Simulation summary

r2SCAN+rVV10 gives Tl2CdSnTe4 (space group I-42m) a net magnetic moment of 0.00 μB per formula unit.
PBE+U gives BaLuMn2O6 (space group Cmmm) (remark: another spin order may be lower) a magnetic moment of 7.0 μB/formula unit.
HSE12 predicts that rutile-type CrO2 (remark: not the ground state) has a magnetic moment of 0.00 μB per formula unit.
PBEsol gives VO2 (space group I41/amd) (remark: another spin order may be lower) a magnetic moment of 0.99 μB per formula unit.
PBEsol predicts that Ba2MgZn2 (space group P4/mbm) has a magnetic moment per formula unit of 0.00 μB.
LDA predicts that VHfTaSe6 (space group P3m1) (remark: another spin order may be lower) has a total magnetic moment of 0.83 μB per formula unit.
PBEsol+SOC predicts that full-Heusler ZrCo2Ga (remark: other calculations of this phase find no net moment) has a total magnetic moment per formula unit of 0.98 μB.
HSE06 gives VMnAs (space group P4/nmm) a magnetic moment of 0.00 μB per formula unit.
HSE06 predicts that BaYCo2O5 (space group P4/nmm) has a net moment of 1.00 μB/formula unit.
r2SCAN+rVV10 predicts that TlBiP2Se6 (space group P21/c) has a total magnetic moment of 0.00 μB/formula unit.
r2SCAN predicts that SrCa7Pd2 (space group C2/m) has a magnetic moment of 0.00 μB/formula unit.
r2SCAN predicts that CsPdSn (space group I-42m) has a net magnetic moment of 0.00 μB/formula unit.
r2SCAN gives MgP4 (space group P21/c) a magnetic moment per formula unit of 0.00 μB.
r2SCAN predicts that Y3GaGe (space group Pmc21) has a magnetic moment of 0.00 μB/formula unit.
r2SCAN+U gives LiMnPd2O6 (space group C2/m) (remark: the magnetic order is undecided) a net magnetisation per formula unit of 4.0 μ_B.
PBE gives HfV3O8 (space group P-4m2) (remark: another spin order may be lower) a total magnetic moment per formula unit of 3.00 μB.